According to r²SCAN, Ag7Al in P4/mmm, No. 123 has a unit cell volume (8 atoms) of 135.8 Å³.

According to r²SCAN+rVV10, V8N in P42/mnm has a unit cell volume (Z = 2) of 221.3 Å³.